r2SCAN run on Li6ReO6 [No. 2] finished: electron density-of-states effective mass = 3.0 m₀, conduction band effective density of states N_c at 300 K = 1.3e+20 cm⁻³, energy separation to the next conduction band of the same spin = 0.14 eV, separation between the spin-up and spin-down conduction band minima = 0.35 eV, m_h* = 3.8 m₀, valence-band density-of-states effective mass = 3.2 m₀
r2SCAN+rVV10 run on Cs2ReOCl5 [No. 107] finished: electron density-of-states effective mass = 7.0 m₀, conduction band effective density of states N_c at 300 K = 4.6e+20 cm⁻³, energy difference between the first and second conduction bands = 0.00 eV, m_h* = 3.0 m₀, valence-band density-of-states effective mass = 6.4 m₀, VB effective density of states at 300 K = 4.1e+20 cm⁻³
r2SCAN+rVV10 run on KAuBr2Cl2 [C2/c] finished: electron density-of-states effective mass = 5.7 m₀, conduction band effective density of states N_c at 300 K = 3.4e+20 cm⁻³, energy difference between the first and second conduction bands = 0.00 eV, m_h* = 1.4 m₀, valence-band density-of-states effective mass = 6.2 m₀, VB effective density of states at 300 K = 3.9e+20 cm⁻³
r2SCAN run on Eu2SiO4(CO3) [No. 2] finished: electron density-of-states effective mass = 11 m₀, conduction band effective density of states N_c at 300 K = 9e+20 cm⁻³, energy separation to the next conduction band of the same spin = 0.07 eV, separation between the spin-up and spin-down conduction band minima = 3.92 eV, m_h* = 5.7 m₀, valence-band density-of-states effective mass = 3.5 m₀
r2SCAN run on SrAt2·2H2O [No. 15] finished: electron density-of-states effective mass = 0.23 m₀, conduction band effective density of states N_c at 300 K = 2.7e+18 cm⁻³, energy difference between the first and second conduction bands = 1.52 eV, m_h* = 0.72 m₀, valence-band density-of-states effective mass = 1.8 m₀, VB effective density of states at 300 K = 6e+19 cm⁻³
r2SCAN+U run on AgMn6(P3O10)(P2O7)2 [No. 11] finished: electron density-of-states effective mass = 0.91 m₀, conduction band effective density of states N_c at 300 K = 2.2e+19 cm⁻³, energy separation to the next conduction band of the same spin = 0.02 eV, separation between the spin-up and spin-down conduction band minima = 0.02 eV, m_h* = 3.6 m₀, valence-band density-of-states effective mass = 1.7 m₀
r2SCAN run on CaWO4 [I41/a] finished: electron density-of-states effective mass = 3.8 m₀, conduction band effective density of states N_c at 300 K = 1.8e+20 cm⁻³, energy difference between the first and second conduction bands = 0.16 eV, m_h* = 3.2 m₀, valence-band density-of-states effective mass = 6.4 m₀, VB effective density of states at 300 K = 4.1e+20 cm⁻³
r2SCAN+rVV10 run on CsPbPS4 [Pnma] finished: electron density-of-states effective mass = 1.9 m₀, conduction band effective density of states N_c at 300 K = 6.7e+19 cm⁻³, energy difference between the first and second conduction bands = 0.00 eV, m_h* = 3.6 m₀, valence-band density-of-states effective mass = 8.9 m₀, VB effective density of states at 300 K = 6.6e+20 cm⁻³
r2SCAN+rVV10 run on C11H10N2O2S2 [No. 2] finished: electron density-of-states effective mass = 3.9 m₀, conduction band effective density of states N_c at 300 K = 1.9e+20 cm⁻³, energy difference between the first and second conduction bands = 0.32 eV, m_h* = 8.1 m₀, valence-band density-of-states effective mass = 9.1 m₀, VB effective density of states at 300 K = 6.9e+20 cm⁻³
r2SCAN run on Ba4Cu2O7 [P21/c] finished: electron density-of-states effective mass = 13 m₀, conduction band effective density of states N_c at 300 K = 1.1e+21 cm⁻³, energy difference between the first and second conduction bands = 0.00 eV, m_h* = 4.8 m₀, valence-band density-of-states effective mass = 8.8 m₀, VB effective density of states at 300 K = 6.6e+20 cm⁻³
r2SCAN+rVV10 run on ordered Bi2Se0.5S2.5 [No. 12] finished: electron density-of-states effective mass = 0.50 m₀, conduction band effective density of states N_c at 300 K = 8.9e+18 cm⁻³, energy difference between the first and second conduction bands = 0.32 eV, m_h* = 1.0 m₀, valence-band density-of-states effective mass = 1.6 m₀, VB effective density of states at 300 K = 5.3e+19 cm⁻³
r2SCAN run on beta-NaFeO2-type CdGeN2 finished: electron density-of-states effective mass = 0.16 m₀, conduction band effective density of states N_c at 300 K = 1.5e+18 cm⁻³, energy difference between the first and second conduction bands = 2.95 eV, m_h* = 1.5 m₀, valence-band density-of-states effective mass = 4.7 m₀, VB effective density of states at 300 K = 2.6e+20 cm⁻³
r2SCAN+rVV10 run on ordered W0.5Mo0.5TeSe [No. 156] finished: electron density-of-states effective mass = 1.3 m₀, conduction band effective density of states N_c at 300 K = 3.5e+19 cm⁻³, energy difference between the first and second conduction bands = 0.24 eV, m_h* = 0.91 m₀, valence-band density-of-states effective mass = 1.4 m₀, VB effective density of states at 300 K = 4.3e+19 cm⁻³
r2SCAN run on NaTlOsF6 [P312] finished: electron density-of-states effective mass = 11 m₀, conduction band effective density of states N_c at 300 K = 9e+20 cm⁻³, energy separation to the next conduction band of the same spin = 0.00 eV, separation between the spin-up and spin-down conduction band minima = 1.81 eV, m_h* = 45 m₀, valence-band density-of-states effective mass = 15 m₀
r2SCAN run on InTa(PO4)2 [No. 12] finished: electron density-of-states effective mass = 2.2 m₀, conduction band effective density of states N_c at 300 K = 7.9e+19 cm⁻³, energy difference between the first and second conduction bands = 0.14 eV, m_h* = 4.7 m₀, valence-band density-of-states effective mass = 7.4 m₀, VB effective density of states at 300 K = 5.1e+20 cm⁻³
r2SCAN+U run on double perovskite La2CoMnO6 [No. 14] finished: electron density-of-states effective mass = 1.3 m₀, conduction band effective density of states N_c at 300 K = 3.7e+19 cm⁻³, energy separation to the next conduction band of the same spin = 0.00 eV, separation between the spin-up and spin-down conduction band minima = 0.86 eV, m_h* = 1.1 m₀, valence-band density-of-states effective mass = 1.6 m₀